Within r2SCAN + SOC, conduction electrons in Ag3Sc3ZrS8 in R-3m, no. 166 (remark: The undoped crystal's own electrons and holes change the coefficient by 10 μV/K or more up to 10¹⁸ per cm³ at 900 K, and the second set's often at heavier doping and lower temperature too. Those values hang on the gap, and on giving electrons and holes the same relaxation time. r2SCAN usually makes a gap too narrow. HSE06 gives these bands a gap of 2.13 eV) is found to have a Seebeck coefficient α for a doping density of 1e+18/cm³ at 600 K of -736 μV K⁻¹, a Seebeck coefficient α for a doping density of 1e+19/cm³ at 600 K of -538 μV K⁻¹, a Seebeck coefficient α for a doping density of 1e+20/cm³ at 600 K of -344 μV K⁻¹ and a Seebeck coefficient α for a doping density of 1e+21/cm³ at 600 K of -170 μV K⁻¹.
Within HSE06 + SOC, conduction electrons in BaNb2V2O11 in R-3m, no. 166 is found to have a Seebeck coefficient α for a doping density of 1e+18/cm³ at 600 K of -659 μV K⁻¹, a Seebeck coefficient α for a doping density of 1e+19/cm³ at 600 K of -462 μV K⁻¹, a Seebeck coefficient α for a doping density of 1e+20/cm³ at 600 K of -275 μV K⁻¹ and a Seebeck coefficient α for a doping density of 1e+21/cm³ at 600 K of -129 μV K⁻¹.
P-type carriers in LiSi2B in P42/nmc, no. 137 was studied in r2SCAN + SOC, where its Seebeck coefficient α for a doping density of 1e+18/cm³ at 600 K equals 434 μV K⁻¹, its Seebeck coefficient α for a doping density of 1e+19/cm³ at 600 K equals 245 μV K⁻¹, its Seebeck coefficient α for a doping density of 1e+20/cm³ at 600 K equals 132 μV K⁻¹ and its Seebeck coefficient α for a doping density of 1e+21/cm³ at 600 K equals 116 μV K⁻¹.
Within HSE06 + SOC, p-type carriers in Zn5In2S8 in I-4m2, no. 119 is found to have a Seebeck coefficient α for a doping density of 1e+18/cm³ at 600 K of 712 μV K⁻¹, a Seebeck coefficient α for a doping density of 1e+19/cm³ at 600 K of 514 μV K⁻¹, a Seebeck coefficient α for a doping density of 1e+20/cm³ at 600 K of 319 μV K⁻¹ and a Seebeck coefficient α for a doping density of 1e+21/cm³ at 600 K of 140 μV K⁻¹.
P-type carriers in CaGeO3 wollastonite was studied in HSE06 + SOC (remark: The holes are so heavy that they may hop rather than move in bands, which the calculation assumes), where its Seebeck coefficient α for a doping density of 1e+18/cm³ at 600 K equals 787 μV K⁻¹, its Seebeck coefficient α for a doping density of 1e+19/cm³ at 600 K equals 588 μV K⁻¹, its Seebeck coefficient α for a doping density of 1e+20/cm³ at 600 K equals 390 μV K⁻¹ and its Seebeck coefficient α for a doping density of 1e+21/cm³ at 600 K equals 193 μV K⁻¹.
P-type carriers in Hf3GeO8 in I-42m, no. 121 was studied in r2SCAN + SOC, where its Seebeck coefficient α for a doping density of 1e+18/cm³ at 600 K equals 809 μV K⁻¹, its Seebeck coefficient α for a doping density of 1e+19/cm³ at 600 K equals 611 μV K⁻¹, its Seebeck coefficient α for a doping density of 1e+20/cm³ at 600 K equals 414 μV K⁻¹ and its Seebeck coefficient α for a doping density of 1e+21/cm³ at 600 K equals 228 μV K⁻¹.
Within HSE06 + SOC, p-type carriers in hexagonal Pd2Ge in P-62m, no. 189 is found to have a Seebeck coefficient α for a doping density of 1e+18/cm³ at 600 K of 5 μV K⁻¹, a Seebeck coefficient α for a doping density of 1e+19/cm³ at 600 K of 5 μV K⁻¹, a Seebeck coefficient α for a doping density of 1e+20/cm³ at 600 K of 5 μV K⁻¹ and a Seebeck coefficient α for a doping density of 1e+21/cm³ at 600 K of 6 μV K⁻¹.
Within r2SCAN + SOC, conduction electrons in NaPrTiO4 in P4/nmm, no. 129 is found to have a Seebeck coefficient α for a doping density of 1e+18/cm³ at 600 K of -626 μV K⁻¹, a Seebeck coefficient α for a doping density of 1e+19/cm³ at 600 K of -428 μV K⁻¹, a Seebeck coefficient α for a doping density of 1e+20/cm³ at 600 K of -230 μV K⁻¹ and a Seebeck coefficient α for a doping density of 1e+21/cm³ at 600 K of -55 μV K⁻¹.
P-type carriers in CaAlF5 in P21/c, no. 14 was studied in HSE06 + SOC (remark: The holes are so heavy that they may hop rather than move in bands, which the calculation assumes), where its Seebeck coefficient α for a doping density of 1e+18/cm³ at 600 K equals 847 μV K⁻¹, its Seebeck coefficient α for a doping density of 1e+19/cm³ at 600 K equals 649 μV K⁻¹, its Seebeck coefficient α for a doping density of 1e+20/cm³ at 600 K equals 450 μV K⁻¹ and its Seebeck coefficient α for a doping density of 1e+21/cm³ at 600 K equals 251 μV K⁻¹.
P-type carriers in NaBr·2H2O in P21/c, no. 14 was studied in r2SCAN + SOC (remark: The holes are so heavy that they may hop rather than move in bands, which the calculation assumes), where its Seebeck coefficient α for a doping density of 1e+18/cm³ at 600 K equals 802 μV K⁻¹, its Seebeck coefficient α for a doping density of 1e+19/cm³ at 600 K equals 603 μV K⁻¹, its Seebeck coefficient α for a doping density of 1e+20/cm³ at 600 K equals 405 μV K⁻¹ and its Seebeck coefficient α for a doping density of 1e+21/cm³ at 600 K equals 206 μV K⁻¹.
Within r2SCAN + SOC, p-type carriers in BaGa2Te4 in Cccm, no. 66 (remark: The undoped crystal's own electrons and holes change the coefficient by 10 μV/K or more up to 10¹⁸ per cm³ at 600 K and up to 10¹⁹ at 900 K, and the second set's often at heavier doping and lower temperature too. Those values, of which some even have their sign reversed, hang on the gap, and on giving electrons and holes the same relaxation time. r2SCAN usually makes a gap too narrow. HSE06 gives these bands a gap of 0.95 eV) is found to have a Seebeck coefficient α for a doping density of 1e+18/cm³ at 600 K of 589 μV K⁻¹, a Seebeck coefficient α for a doping density of 1e+19/cm³ at 600 K of 430 μV K⁻¹, a Seebeck coefficient α for a doping density of 1e+20/cm³ at 600 K of 237 μV K⁻¹ and a Seebeck coefficient α for a doping density of 1e+21/cm³ at 600 K of 80 μV K⁻¹.
P-type carriers in 4H-AlN was studied in r2SCAN + SOC, where its Seebeck coefficient α for a doping density of 1e+18/cm³ at 600 K equals 742 μV K⁻¹, its Seebeck coefficient α for a doping density of 1e+19/cm³ at 600 K equals 544 μV K⁻¹, its Seebeck coefficient α for a doping density of 1e+20/cm³ at 600 K equals 351 μV K⁻¹ and its Seebeck coefficient α for a doping density of 1e+21/cm³ at 600 K equals 186 μV K⁻¹.
Within r2SCAN + SOC, conduction electrons in Sn5Se7 in C2/m, no. 12 (remark: The undoped crystal's own electrons and holes change the coefficient by 10 μV/K or more up to 10²¹ per cm³ at 300 K, up to 10²¹ at 600 K and up to 10²¹ at 900 K, and the second set's often at heavier doping and lower temperature too. Those values, of which some even have their sign reversed, hang on the overlap, and on giving electrons and holes the same relaxation time. r2SCAN can close a real gap. HSE06 gives these bands no gap) is found to have a Seebeck coefficient α for a doping density of 1e+18/cm³ at 600 K of 0 μV K⁻¹, a Seebeck coefficient α for a doping density of 1e+20/cm³ at 600 K of -5 μV K⁻¹ and a Seebeck coefficient α for a doping density of 1e+21/cm³ at 600 K of -29 μV K⁻¹.
P-type carriers in C-type Lu2O3 was studied in r2SCAN + SOC, where its Seebeck coefficient α for a doping density of 1e+18/cm³ at 600 K equals 736 μV K⁻¹, its Seebeck coefficient α for a doping density of 1e+19/cm³ at 600 K equals 538 μV K⁻¹, its Seebeck coefficient α for a doping density of 1e+20/cm³ at 600 K equals 341 μV K⁻¹ and its Seebeck coefficient α for a doping density of 1e+21/cm³ at 600 K equals 156 μV K⁻¹.
Within r2SCAN + SOC, conduction electrons in layered perovskite Ca3Ti2O7 is found to have a Seebeck coefficient α for a doping density of 1e+18/cm³ at 600 K of -651 μV K⁻¹, a Seebeck coefficient α for a doping density of 1e+19/cm³ at 600 K of -453 μV K⁻¹, a Seebeck coefficient α for a doping density of 1e+20/cm³ at 600 K of -256 μV K⁻¹ and a Seebeck coefficient α for a doping density of 1e+21/cm³ at 600 K of -74 μV K⁻¹.
P-type carriers in Ag2CdSnTe2Se2 in Fmm2, no. 42 was studied in r2SCAN + SOC (remark: The undoped crystal's own electrons and holes change the coefficient by 10 μV/K or more up to 10¹⁹ per cm³ at 300 K, up to 10²⁰ at 600 K and up to 10²⁰ at 900 K, and the second set's often at heavier doping and lower temperature too. Those values, of which some even have their sign reversed, hang on the gap, and on giving electrons and holes the same relaxation time. r2SCAN usually makes a gap too narrow. HSE06 gives these bands a gap of 0.35 eV), where its Seebeck coefficient α for a doping density of 1e+18/cm³ at 600 K equals -22 μV K⁻¹, its Seebeck coefficient α for a doping density of 1e+19/cm³ at 600 K equals 85 μV K⁻¹, its Seebeck coefficient α for a doping density of 1e+20/cm³ at 600 K equals 204 μV K⁻¹ and its Seebeck coefficient α for a doping density of 1e+21/cm³ at 600 K equals 89 μV K⁻¹.
Within r2SCAN + SOC, p-type carriers in LaY3Sc4O12 in Pm, no. 6 is found to have a Seebeck coefficient α for a doping density of 1e+18/cm³ at 600 K of 765 μV K⁻¹, a Seebeck coefficient α for a doping density of 1e+19/cm³ at 600 K of 566 μV K⁻¹, a Seebeck coefficient α for a doping density of 1e+20/cm³ at 600 K of 371 μV K⁻¹ and a Seebeck coefficient α for a doping density of 1e+21/cm³ at 600 K of 190 μV K⁻¹.
Conduction electrons in double perovskite Sr2MgWO6 in I4/m, no. 87 was studied in HSE06 + SOC, where its Seebeck coefficient α for a doping density of 1e+18/cm³ at 600 K equals -767 μV K⁻¹, its Seebeck coefficient α for a doping density of 1e+19/cm³ at 600 K equals -569 μV K⁻¹, its Seebeck coefficient α for a doping density of 1e+20/cm³ at 600 K equals -371 μV K⁻¹ and its Seebeck coefficient α for a doping density of 1e+21/cm³ at 600 K equals -180 μV K⁻¹.
Within r2SCAN + SOC, conduction electrons in YF3 in Cmcm, no. 63 is found to have a Seebeck coefficient α for a doping density of 1e+18/cm³ at 600 K of -650 μV K⁻¹, a Seebeck coefficient α for a doping density of 1e+19/cm³ at 600 K of -452 μV K⁻¹, a Seebeck coefficient α for a doping density of 1e+20/cm³ at 600 K of -260 μV K⁻¹ and a Seebeck coefficient α for a doping density of 1e+21/cm³ at 600 K of -111 μV K⁻¹.
P-type carriers in Ga7AlAs8 in F-43m, no. 216 was studied in HSE06 + SOC, where its Seebeck coefficient α for a doping density of 1e+18/cm³ at 600 K equals 552 μV K⁻¹, its Seebeck coefficient α for a doping density of 1e+19/cm³ at 600 K equals 356 μV K⁻¹, its Seebeck coefficient α for a doping density of 1e+20/cm³ at 600 K equals 182 μV K⁻¹ and its Seebeck coefficient α for a doping density of 1e+21/cm³ at 600 K equals 76 μV K⁻¹.
Within r2SCAN + SOC, electrons in CaBeB2O5 in P21/c is found to have a Seebeck coefficient α for a doping density of 1e+18/cm³ at 600 K of -585 μV K⁻¹, a Seebeck coefficient α for a doping density of 1e+19/cm³ at 600 K of -388 μV K⁻¹, a Seebeck coefficient α for a doping density of 1e+20/cm³ at 600 K of -205 μV K⁻¹ and a Seebeck coefficient α for a doping density of 1e+21/cm³ at 600 K of -87 μV K⁻¹.
Conduction electrons in LiCl·H2O in Cmcm, no. 63 was studied in HSE06 + SOC, where its Seebeck coefficient α for a doping density of 1e+18/cm³ at 600 K equals -486 μV K⁻¹, its Seebeck coefficient α for a doping density of 1e+19/cm³ at 600 K equals -291 μV K⁻¹ and its Seebeck coefficient α for a doping density of 1e+20/cm³ at 600 K equals -118 μV K⁻¹.
Within r2SCAN + SOC, conduction electrons in Cu2WO4 in P-1, no. 2 (remark: The undoped crystal's own electrons and holes change the coefficient by 10 μV/K or more up to 10¹⁸ per cm³ at 900 K, and the second set's often at heavier doping and lower temperature too. Those values hang on the gap, and on giving electrons and holes the same relaxation time. r2SCAN usually makes a gap too narrow. HSE06 gives these bands a gap of 2.29 eV) is found to have a Seebeck coefficient α for a doping density of 1e+18/cm³ at 600 K of -770 μV K⁻¹, a Seebeck coefficient α for a doping density of 1e+19/cm³ at 600 K of -572 μV K⁻¹, a Seebeck coefficient α for a doping density of 1e+20/cm³ at 600 K of -374 μV K⁻¹ and a Seebeck coefficient α for a doping density of 1e+21/cm³ at 600 K of -178 μV K⁻¹.
P-type carriers in Ba2GeP2 in P21/c, no. 14 was studied in r2SCAN + SOC (remark: The undoped crystal's own electrons and holes change the coefficient by 10 μV/K or more up to 10¹⁸ per cm³ at 600 K and up to 10¹⁹ at 900 K, and the second set's often at heavier doping and lower temperature too. Those values, of which some even have their sign reversed, hang on the gap, and on giving electrons and holes the same relaxation time. r2SCAN usually makes a gap too narrow. HSE06 gives these bands a gap of 0.94 eV), where its Seebeck coefficient α for a doping density of 1e+18/cm³ at 600 K equals 564 μV K⁻¹, its Seebeck coefficient α for a doping density of 1e+19/cm³ at 600 K equals 455 μV K⁻¹, its Seebeck coefficient α for a doping density of 1e+20/cm³ at 600 K equals 266 μV K⁻¹ and its Seebeck coefficient α for a doping density of 1e+21/cm³ at 600 K equals 103 μV K⁻¹.
Conduction electrons in pyrite-type RuTe2 was studied in r2SCAN + SOC (remark: The undoped crystal's own electrons and holes change the coefficient by 10 μV/K or more up to 10¹⁸ per cm³ at 300 K, up to 10¹⁹ at 600 K and up to 10¹⁹ at 900 K, and the second set's often at heavier doping and lower temperature too. Those values hang on the gap, and on giving electrons and holes the same relaxation time. r2SCAN usually makes a gap too narrow. HSE06 gives these bands a gap of 0.72 eV), where its Seebeck coefficient α for a doping density of 1e+18/cm³ at 600 K equals -160 μV K⁻¹, its Seebeck coefficient α for a doping density of 1e+19/cm³ at 600 K equals -169 μV K⁻¹ and its Seebeck coefficient α for a doping density of 1e+20/cm³ at 600 K equals -83 μV K⁻¹.
P-type carriers in Pd5ZnSe in P4/mmm, no. 123 was studied in r2SCAN + SOC (remark: The undoped crystal's own electrons and holes change the coefficient by 10 μV/K or more up to 10²¹ per cm³ at 300 K, up to 10²¹ at 600 K and up to 10²¹ at 900 K, and the second set's often at heavier doping and lower temperature too. Those values hang on the overlap, and on giving electrons and holes the same relaxation time. r2SCAN can close a real gap. HSE06 gives these bands no gap), where its Seebeck coefficient α for a doping density of 1e+18/cm³ at 600 K equals 27 μV K⁻¹, its Seebeck coefficient α for a doping density of 1e+19/cm³ at 600 K equals 27 μV K⁻¹, its Seebeck coefficient α for a doping density of 1e+20/cm³ at 600 K equals 27 μV K⁻¹ and its Seebeck coefficient α for a doping density of 1e+21/cm³ at 600 K equals 25 μV K⁻¹.
Electrons in beta-tridymite SiO2 in P63/mmc was studied in r2SCAN + SOC, where its Seebeck coefficient α for a doping density of 1e+18/cm³ at 600 K equals -522 μV K⁻¹, its Seebeck coefficient α for a doping density of 1e+19/cm³ at 600 K equals -325 μV K⁻¹ and its Seebeck coefficient α for a doping density of 1e+20/cm³ at 600 K equals -143 μV K⁻¹.
Within HSE06 + SOC, holes in CuAlTe2 in I-42d is found to have a Seebeck coefficient α for a doping density of 1e+18/cm³ at 600 K of 557 μV K⁻¹, a Seebeck coefficient α for a doping density of 1e+19/cm³ at 600 K of 361 μV K⁻¹, a Seebeck coefficient α for a doping density of 1e+20/cm³ at 600 K of 181 μV K⁻¹ and a Seebeck coefficient α for a doping density of 1e+21/cm³ at 600 K of 67 μV K⁻¹.
Within HSE06 + SOC, conduction electrons in Ir6Sn5B2 in P-62m, no. 189 is found to have a Seebeck coefficient α for a doping density of 1e+18/cm³ at 600 K of 3 μV K⁻¹, a Seebeck coefficient α for a doping density of 1e+19/cm³ at 600 K of 3 μV K⁻¹, a Seebeck coefficient α for a doping density of 1e+20/cm³ at 600 K of 2 μV K⁻¹ and a Seebeck coefficient α for a doping density of 1e+21/cm³ at 600 K of -2 μV K⁻¹.
P-type carriers in CuIrSiS4 in Imma, no. 74 was studied in r2SCAN + SOC (remark: The undoped crystal's own electrons and holes change the coefficient by 10 μV/K or more up to 10¹⁸ per cm³ at 900 K, and the second set's often at heavier doping and lower temperature too. Those values hang on the gap, and on giving electrons and holes the same relaxation time. r2SCAN usually makes a gap too narrow. HSE06 gives these bands a gap of 2.05 eV), where its Seebeck coefficient α for a doping density of 1e+18/cm³ at 600 K equals 778 μV K⁻¹, its Seebeck coefficient α for a doping density of 1e+19/cm³ at 600 K equals 579 μV K⁻¹, its Seebeck coefficient α for a doping density of 1e+20/cm³ at 600 K equals 381 μV K⁻¹ and its Seebeck coefficient α for a doping density of 1e+21/cm³ at 600 K equals 187 μV K⁻¹.
Within HSE06 + SOC, p-type carriers in SrGa2Sb2O7 in R32, no. 155 is found to have a Seebeck coefficient α for a doping density of 1e+18/cm³ at 600 K of 695 μV K⁻¹, a Seebeck coefficient α for a doping density of 1e+19/cm³ at 600 K of 498 μV K⁻¹, a Seebeck coefficient α for a doping density of 1e+20/cm³ at 600 K of 306 μV K⁻¹ and a Seebeck coefficient α for a doping density of 1e+21/cm³ at 600 K of 154 μV K⁻¹.
Conduction electrons in ScInS2 in R-3m, no. 166 was studied in r2SCAN + SOC (remark: The undoped crystal's own electrons and holes change the coefficient by 10 μV/K or more up to 10¹⁸ per cm³ at 600 K and up to 10¹⁹ at 900 K, and the second set's often at heavier doping and lower temperature too. Those values, of which some even have their sign reversed, hang on the gap, and on giving electrons and holes the same relaxation time. r2SCAN usually makes a gap too narrow. HSE06 gives these bands a gap of 0.82 eV), where its Seebeck coefficient α for a doping density of 1e+18/cm³ at 600 K equals -570 μV K⁻¹, its Seebeck coefficient α for a doping density of 1e+19/cm³ at 600 K equals -473 μV K⁻¹, its Seebeck coefficient α for a doping density of 1e+20/cm³ at 600 K equals -280 μV K⁻¹ and its Seebeck coefficient α for a doping density of 1e+21/cm³ at 600 K equals -116 μV K⁻¹.